crystal & symmetry & functional & result \\
\hline
NbSiC2 & P3m1 & PBEsol & unit cell volume (Z = 3) 144.8 Å³; volume per atom 12.07 Å³ \\
Cu2O & Imma & r2SCAN & unit cell volume (Z = 4) 156.0 Å³ \\
AlAu2MgCa & I-4m2 & MACE-MPA-0 (machine-learned potential) & unit cell volume 216.2 Å³; number of formula units Z 2 \\
Cd3Se2S & Cmc21 & LDA & unit cell volume 630.6 Å³; number of atoms in the cell 24; volume per atom 26.27 Å³ \\
CuNaB2Te4 & I422 & PBEsol & unit cell volume 341.8 Å³; number of atoms in the cell 16 \\
orthorhombic ZnSiN2 & Pna21 & PBE & unit cell volume 169.1 Å³; number of formula units Z 4; volume per atom 10.57 Å³ \\
Pd6FeMg & I4mm & r2SCAN & unit cell volume (Z = 2) 237.4 Å³; volume per atom 14.84 Å³ \\
Al2Na5 & R-3m & LDA & unit cell volume (hexagonal axes) 530.4 Å³; number of formula units Z 3 \\
YPt2Pb & P63/mmc & r2SCAN & unit cell volume 168.7 Å³; number of formula units Z 2 \\
Ta2NaKO6 & Amm2 & r2SCAN+rVV10 & unit cell volume (20 atoms) 249.1 Å³ \\
Ta2Al3LaSr2Ba2O15 & R-3m & r2SCAN & unit cell volume (hexagonal axes, Z = 3) 899.2 Å³; volume per atom 11.99 Å³ \\
Ge3S5Se & R3 & vdW-DF2 & unit cell volume (hexagonal axes, 27 atoms) 619.6 Å³; volume per atom 22.95 Å³ \\